Computed values

We ran r2SCAN meta-GGA on ZrCu4Al in F-43m and found that its D_calc is 7.486 g/cc, its average nearest-neighbour interatomic distance is 2.582 Å, its unit cell dimension a is 6.913 Å and its ⟨dNN⟩ (Zr site, 16-fold coordination) is 2.898 Å.